First-principles data

amorphous Zr2Al2O7, Si on Al's site, mean over sites by HSE06 (remark: this method failed its lab check; a learned potential made the glass; the carrier often lies away from the defect) -> (0/+1) thermodynamic transition level above the valence band edge 4.51 eV, (0/+1) thermodynamic transition level below the conduction band edge 0.76 eV, (-1/0) thermodynamic transition level above the valence band edge 4.70 eV, (-1/0) thermodynamic transition level below the conduction band edge 0.58 eV, (-1/+1) thermodynamic transition level above the valence band edge 4.60 eV, (-1/+1) thermodynamic transition level below the conduction band edge 0.67 eV
cubic Y2O3 (Ia-3), Ge on Y's site, site 8a at 0 0 0 by DD-RSH-CAM -> (-1/+1) thermodynamic transition level above the valence band edge 4.56 eV, (-1/+1) thermodynamic transition level below the conduction band edge 2.50 eV
BaAu2O4 (I41/a), N on O's site by r²SCAN with HSE06 band edges -> (0/+1) thermodynamic transition level above the valence band edge 0.48 eV, (0/+1) thermodynamic transition level below the conduction band edge 2.62 eV, (-1/0) thermodynamic transition level above the valence band edge 2.44 eV, (-1/0) thermodynamic transition level below the conduction band edge 0.66 eV
alpha-Bi$_{2}$O$_{3}$, Mg replacing Bi, crystallographic site 4e, x/a = 0.02, y/b = 0.18, z/c = 0.36 by r²SCAN with HSE06 band edges (remark: further charges may be stable) -> (-1/+1) thermodynamic transition level above the valence band edge 0.60 eV, (-1/+1) thermodynamic transition level below the conduction band edge 2.77 eV
ZnIn$_{2}$Se$_{2}$S$_{2}$ (P1), Fe replacing Zn by HSE06 -> (0/+1) thermodynamic transition level above the valence band edge 0.49 eV, (0/+1) thermodynamic transition level below the conduction band edge 1.69 eV
CaC$_{2}$ (I4/mmm), Si replacing C by r²SCAN with HSE06 band edges (remark: further charges may be stable) -> (+2/+4) thermodynamic transition level above the valence band edge 1.82 eV, (+2/+4) thermodynamic transition level below the conduction band edge 0.79 eV
Cd$_{3}$BeTe$_{4}$ (P$\bar{4}$3m), Li replacing Cd by r²SCAN+rVV10 with HSE06 band edges -> (-1/0) thermodynamic transition level above the valence band edge 0.13 eV, (-1/0) thermodynamic transition level below the conduction band edge 1.97 eV
calcite-type ScBO$_{3}$, Eu replacing Sc by HSE06 -> (-1/0) thermodynamic transition level above the valence band edge 4.68 eV, (-1/0) thermodynamic transition level below the conduction band edge 1.62 eV